{"compound": "Cd5 S1 Se3 Te1", "space_group": "#160", "system": "[11-20] axis strained by +2.4%, remaining dimensions unchanged", "method": "Stillinger-Weber (force field)", "strain energy per atom [meV per atom]": 4.466, "uniaxial tensile stress (negative in compression) [GPa]": 2.096}
{"compound": "Mn4 N1", "space_group": "#221", "system": "biaxially strained by +3% in the (110) plane, cell otherwise fixed", "method": "PBEsol", "remark": "doubtful: the run may have ended in a false, metastable or unconverged electronic or spin state", "strain energy per atom [meV per atom]": 31.39, "mean in-plane stress σ∥ (positive = tensile) [GPa]": 15.29}
{"compound": "C4 Hf1 Mo1 Si2", "space_group": "#156", "system": "(0001) in-plane biaxial strain of +2%", "method": "SevenNet-l3i5 (machine-learned potential)", "strain energy per atom [meV per atom]": 11.87, "mean in-plane stress σ∥ (positive = tensile) [GPa]": 7.268}
{"compound": "CdZn3Se2Te2", "space_group": "Pm", "system": "-1.2% biaxial strain in the (010) plane", "method": "PBEsol", "strain energy per atom [meV per atom]": 2.319, "mean in-plane stress σ∥ (positive = tensile) [GPa]": -1.171}
{"compound": "Cu3 La6 Ni1", "space_group": "#38", "system": "uniaxial strain ε = +0.5% along [010]", "method": "r2SCAN", "strain energy per atom [meV per atom]": 0.087, "uniaxial tensile stress (negative in compression) [GPa]": 0.229}
{"compound": "Ba2MgCdZn2Se6", "space_group": "C2/m", "system": "+0.8% biaxial strain in the (010) plane", "method": "PBEsol", "strain energy per atom [meV per atom]": 0.622, "mean in-plane stress σ∥ (positive = tensile) [GPa]": 0.493}
{"compound": "Au1 In1 Pd1", "space_group": "#107", "system": "uniaxial strain ε = -1.5% along [001]", "method": "PET-OMAD-S (machine-learned potential)", "strain energy per atom [meV per atom]": 0.580, "uniaxial tensile stress (negative in compression) [GPa]": -0.770}
{"compound": "Ca5NbO6", "space_group": "C2/m", "system": "-1.2% uniaxial strain along [100]", "method": "PET-OMat-S (machine-learned potential)", "strain energy per atom [meV per atom]": 1.093, "uniaxial tensile stress (negative in compression) [GPa]": -2.145}
{"compound": "S2 Se2 Te1 Ti1", "space_group": "#2", "system": "(100) in-plane biaxial strain of +1.2%", "method": "optPBE-vdW", "strain energy per atom [meV per atom]": 1.284, "mean in-plane stress σ∥ (positive = tensile) [GPa]": 0.787}
{"compound": "Co1 Sn2", "space_group": "#140", "system": "(100) in-plane biaxial strain of +1.6%", "method": "SevenNet-l3i5 (machine-learned potential)", "strain energy per atom [meV per atom]": 3.431, "mean in-plane stress σ∥ (positive = tensile) [GPa]": 1.792}
{"compound": "Ba4SrO5", "space_group": "I4/m", "system": "+3.38% shear strain between [110] and [001]", "method": "MACE-MPA-0 (machine-learned potential)", "strain energy per atom [meV per atom]": 2.621, "shear component of the stress tensor [GPa]": 1.185}
{"compound": "Al5 P1 Sb4", "space_group": "#160", "system": "(0001) in-plane biaxial strain of +0.5%", "method": "PBEsol", "strain energy per atom [meV per atom]": 0.487, "mean in-plane stress σ∥ (positive = tensile) [GPa]": 0.594}
{"compound": "rock-salt ZrN", "space_group": "#225", "system": "uniaxial strain ε = +2.4% along [001]", "method": "PET-OMat-S (machine-learned potential)", "strain energy per atom [meV per atom]": 8.474, "uniaxial tensile stress (negative in compression) [GPa]": 8.998}
{"compound": "K1 Na2 P1", "space_group": "#59", "system": "(001) in-plane biaxial strain of -0.75%", "method": "WC", "strain energy per atom [meV per atom]": 0.310, "mean in-plane stress σ∥ (positive = tensile) [GPa]": -0.242}
{"compound": "Ag1 Cu2 Ni1", "space_group": "#10", "system": "(100) in-plane biaxial strain of -1%", "method": "EAM (force field)", "strain energy per atom [meV per atom]": 1.468, "mean in-plane stress σ∥ (positive = tensile) [GPa]": -1.817}
{"compound": "Nb2 Se3", "space_group": "#11", "system": "+1.5% [001]/[010] shear strain", "method": "PET-OMAD-S (machine-learned potential)", "strain energy per atom [meV per atom]": 0.494, "shear component of the stress tensor [GPa]": 0.552}
{"compound": "Ag1 Au1 O4 Sr2", "space_group": "#12", "system": "(100) in-plane biaxial strain of -0.5%", "method": "PBEsol+D3(BJ)", "strain energy per atom [meV per atom]": 0.407, "mean in-plane stress σ∥ (positive = tensile) [GPa]": -0.641}
{"compound": "W5Ag", "space_group": "Cmmm", "system": "-1% biaxial strain in the (001) plane", "method": "EAM (force field)", "strain energy per atom [meV per atom]": 4.771, "mean in-plane stress σ∥ (positive = tensile) [GPa]": -4.742}
{"compound": "Cl1 H6 I1 O2", "space_group": "#160", "system": "(0001) in-plane biaxial strain of -1%", "method": "r2SCAN+D3(BJ)", "strain energy per atom [meV per atom]": 0.262, "mean in-plane stress σ∥ (positive = tensile) [GPa]": -0.300}
{"compound": "GaAl2P2Sb", "space_group": "I-4m2", "system": "+3% biaxial strain in the (001) plane", "method": "PET-OMat-S (machine-learned potential)", "strain energy per atom [meV per atom]": 12.52, "mean in-plane stress σ∥ (positive = tensile) [GPa]": 2.766}
{"compound": "SC16 GaAs", "space_group": "#205", "system": "uniaxial strain ε = +1% along [110]", "method": "r2SCAN", "strain energy per atom [meV per atom]": 0.767, "uniaxial tensile stress (negative in compression) [GPa]": 1.188}
{"compound": "Cs2 Sc1 Se4 Y1", "space_group": "#164", "system": "(11-20) in-plane biaxial strain of +2.4%", "method": "r2SCAN", "strain energy per atom [meV per atom]": 8.553, "mean in-plane stress σ∥ (positive = tensile) [GPa]": 1.861}
{"compound": "H1 Rb1 S1", "space_group": "#63", "system": "(001) in-plane biaxial strain of -1%", "method": "LDA", "strain energy per atom [meV per atom]": 0.435, "mean in-plane stress σ∥ (positive = tensile) [GPa]": -0.258}
{"compound": "Mo1 P1", "space_group": "#187", "system": "biaxially strained by +2% in the (11-20) plane, cell otherwise fixed", "method": "PET-MAD-S 1.6 (machine-learned potential)", "strain energy per atom [meV per atom]": 17.92, "mean in-plane stress σ∥ (positive = tensile) [GPa]": 9.579}